Calculated properties

compound  space group  functional  result
MgRuO4  I41md  r2SCAN meta-GGA  unit cell volume (Z = 4) 256.1 Å³
CeNaP2S6  P-1, no. 2  r2SCAN meta-GGA  unit cell volume 479.0 Å³; number of atoms in the cell 20; volume per atom 23.95 Å³
Ir4NbMg3  P4/mmm, no. 123  DFT (PBEsol)  unit cell volume 119.0 Å³; number of atoms in the cell 8
ZnTa3  Pm-3n, no. 223  OFR2  unit cell volume 134.3 Å³; number of atoms in the cell 8
TaScCa2O6  P21/c, no. 14  r2SCAN meta-GGA  unit cell volume (20 atoms) 243.8 Å³
ScNa3O3  Pm-3m, no. 221  HSE06 hybrid DFT  unit cell volume (Z = 1) 89.06 Å³
Ni4TiSc  F-43m, no. 216  MACE-MPA-0 (machine-learned potential)  unit cell volume (24 atoms) 313.9 Å³; volume per atom 13.08 Å³
InAl3P3Sb  R3m  r2SCAN+D4+SOC  unit cell volume (hexagonal axes, 24 atoms) 567.1 Å³